DFT results

r²SCAN run on samarium palladium phosphide SmPdP (space group P6_3/mmc, hexagonal), (10-12)-oriented surface, terminated by PdP over 2 Sm finished: outer atoms move out from slab middle (Pd) = -0.06 Å, outer atoms move out from slab middle (P) = -0.23 Å
r²SCAN with HSE06 band edges run on Be4Te3Se (space group P-4m2), Li on Be's site, site 2g at 0 0.5 0.61, in the growth that favours it most finished: formation energy with Fermi level at valence band top (charge 0) = 1.15 eV, formation energy with Fermi level at valence band top (charge -1) = 1.25 eV
r²SCAN run on lanthanum aluminum germanide LaAlGe (space group P-6m2, hexagonal) finished: resistivity times mean free path along worst axis = 54.2 ×10⁻¹⁶ Ω m²
SevenNet-l3i5 (machine-learned potential) run on barium titanium lead oxide BaTiPb2O6 (space group P4mm, tetragonal) (remark: without LO-TO splitting) finished: highest zone-center phonon frequency = 798 cm⁻¹
r²SCAN run on NaPbPdO4 (space group C2/c) finished: electron mass (at 5° from the normal to the ab plane) = 0.73 m_e, electron mass (along b) = 0.81 m_e, electron mass (at 5° from a) = 1.1 m_e
r²SCAN+rVV10 run on rubidium mercury rhodium chloride RbHgRhCl6 (space group P312, trigonal) finished: hole mass (in the ab plane) = 6.6 m_e, hole mass (along c) = 13 m_e
r²SCAN with spin–orbit coupling run on rhombohedral Bi2Te3, electrons (remark: The undoped crystal's own electrons and holes change the coefficient by 10 μV/K or more up to 10¹⁹ per cm³ at 300 K, up to 10¹⁹ at 600 K and up to 10²⁰ at 900 K, and the second set's often at heavier doping and lower temperature too. Those values, of which some even have their sign reversed, hang on the gap, and on giving electrons and holes the same relaxation time. r2SCAN usually makes a gap too narrow. HSE06 gives these bands a gap of 0.09 eV) finished: Seebeck coefficient at 600 K (doping 1e+19 per cm³) = -40 μV/K, Seebeck coefficient at 600 K (doping 1e+20 per cm³) = -96 μV/K
r²SCAN run on Hf9HgSn2 intermetallic (space group P6_3/mmc, hexagonal) finished: work of adhesion to MgO(001) by r2SCAN = 0.76 J/m²
r²SCAN run on γ-MnP4 (110) surface, terminated by half a layer of P over P and MnP finished: work function = 5.06 eV
WC run on cesium gallium telluride CsGaTe2 (space group P-1, triclinic) finished: hole mass (harmonic mean over directions) = 0.818 m_e
LDA run on VOF (space group P4_12_12, tetragonal) finished: net magnetic moment = 0.67 μB per atom
r²SCAN run on Ba3(BO3)P (space group P63/mmc), at 300 K finished: median free path (heat carriers) = 32 nm, median speed (heat carriers) = 2.1 km/s, median lifetime (heat carriers) = 10 ps
r²SCAN and r²SCAN+rVV10 run on Ba4GeP4 (space group P-43n, cubic) finished: electronic permittivity = 7.92, ionic permittivity = 10.5, refractive index = 2.81, birefringence = 0.000, reflectance below the gap = 0.226, electronic polarisability = 46.8 Å³ per formula unit
r²SCAN+U run on calcium hafnium vanadium oxide Ca2HfVO6 (space group C2/m, monoclinic) finished: elastic constant (C11) = 315 GPa, elastic constant (C12) = 92.9 GPa, elastic constant (C13) = 141 GPa, elastic constant (C22) = 302 GPa, elastic constant (C23) = 118 GPa, elastic constant (C33) = 322 GPa
r²SCAN run on bismuth cobalt oxide Bi3Co3O11 (space group Pn-3, cubic), (110)-oriented surface finished: surface energy = 0.99 J/m²
r²SCAN+U+rVV10 run on PtTiSF6 (space group P-1, triclinic) finished: density = 4.80 g/cm³, energy above competing phases = 57 meV/atom
r²SCAN run on strontium platinum iridium oxide SrPtIrO6 (space group P312, trigonal) finished: rms displacement along one axis at 0 K (Sr) = 0.041 Å, rms displacement along one axis at 0 K (Pt) = 0.028 Å, rms displacement along one axis at 0 K (Ir) = 0.028 Å, rms displacement along one axis at 0 K (O) = 0.056 Å
r²SCAN run on V5Ru6Zn intermetallic (space group Cmmm, orthorhombic), 99Ru Mössbauer spectrum finished: mean isomer shift against Ru metal = -0.02 mm/s
PBEsol+D3(BJ) run on Cs2Hg2Br2ICl3 (space group Pm, monoclinic) (remark: doubtful: it includes the strain energy of another functional's geometry) finished: energy of mixing from CsHgBrI2 and CsHgBrCl2 in the P21/m structure = -3.018 meV/atom
r²SCAN run on lead lutetium copper sulfide PbLuCuS3 (space group Cmcm, orthorhombic) finished: field gradient Vzz (Cu) = 1.51 ×10²¹ V/m², field gradient's asymmetry (Cu) = 0.86, quadrupole coupling size (Cu) = 8.05 MHz, highest NQR line (Cu) = 4.49 MHz
r²SCAN run on yttrium tin phosphide Y5Sn3P (space group P6_3/mcm, hexagonal) finished: states at the Fermi level per eV per atom of its element (Y 4d) = 0.27, states at the Fermi level per eV per atom of its element (Sn 5s) = 0.004, states at the Fermi level per eV per atom of its element (Sn 5p) = 0.071, states at the Fermi level per eV per atom of its element (P 3p) = 0.085
r²SCAN run on Hf2NiCu3 intermetallic (space group P4mm, tetragonal) finished: plasma frequency = 3.55 eV, rms Fermi velocity = 4.78 ×10⁵ m/s, resistivity times mean free path = 20.0 ×10⁻¹⁶ Ω m², lowest plasma frequency = 2.03 eV, highest plasma frequency = 4.10 eV, resistivity times mean free path along best axis = 14.9 ×10⁻¹⁶ Ω m²
optB86b-vdW run on LaPdAuSn2 (space group P4/nmm), -0.75% uniaxial strain along [110] finished: density of states within about 0.2 eV of the Fermi level = 0.421 states/eV per atom
r²SCAN run on ScRu2Sn2 intermetallic (space group Pmmn, orthorhombic) finished: states at the Fermi level = 0.57 per eV per atom